r²SCAN predicts that In₂WO₆ (space group P321) has a total spin moment of 0.00 μB per formula unit.
r2SCAN+rVV10 gives Nb₃Te₂ (space group I4/mmm) a total spin moment of 0.00 μB per formula unit.
r2SCAN+rVV10 gives LiCuO2 (space group C2/c) a total spin moment of 0.00 μB per formula unit.
mBEEF gives Mn₂Pt₃Al (space group P4mm) (remark: another spin order may be lower) a total spin moment of 8.01 μB per formula unit.
r²SCAN gives MgAlSi (space group Pnma) a total spin moment of 0.00 μB per formula unit.